DFT results

crystal  symmetry  case  theory  remark  result
NaK3TiS4  P-43m  on the lattice of NaAg3TiS4  r2SCAN  -  lowest optical-branch frequency at the BZ center (negative for an imaginary mode) -160.5 1/cm; average high-frequency dielectric constant 3.919; polarization-averaged long-wavelength refractive index 1.980; birefringence (n_e − n_o) 0.000
GeGaAsS  #156  -  PET-OMAD-S+D3(BJ) (machine-learned potential)  -  lowest optical-branch frequency at the BZ center (negative for an imaginary mode) 55.10 1/cm
Ca4NSbTe  #63  -  r2SCAN  -  lowest optical-branch frequency at the BZ center (negative for an imaginary mode) 78.57 1/cm; mean κ_lat (T = 300 K) 3.878 W m-1 K-1; isotopically pure lattice thermal conductivity κ_pure at 300 K, averaged over x, y and z 3.921 W m-1 K-1
BaSrAg  #107  -  PBEsol  -  lowest optical-branch frequency at the BZ center (negative for an imaginary mode) 58.87 1/cm; basal-plane resistivity due to electron-phonon scattering at 300 K 38.94 μΩ cm; phonon-limited resistivity along the c axis at 300 K 39.54 μΩ cm; electron-phonon coupling constant λ 0.387; electronic mean free path ℓ at 300 K 5.159 nm
ScCuCoGa  #216  -  r2SCAN  doubtful: a missing or small moment may come from starting with too little spin, or none  lowest optical-branch frequency at the BZ center (negative for an imaginary mode) 126.0 1/cm; electron-phonon coupling constant λ 0.567; electronic mean free path ℓ at 300 K 3.154 nm
HfCoNiSi3  #160  -  r2SCAN  -  lowest optical-branch frequency at the BZ center (negative for an imaginary mode) 114.0 1/cm
AuPS2  #8  uniaxial [001] strain of +2.4%, laterally clamped  PET-OMAD-S+D3(BJ) (machine-learned potential)  -  lowest optical-branch frequency at the BZ center (negative for an imaginary mode) 72.53 1/cm
vanadium diantimonide  #140  -  HSEsol  -  lowest optical-branch frequency at the BZ center (negative for an imaginary mode) 121.4 1/cm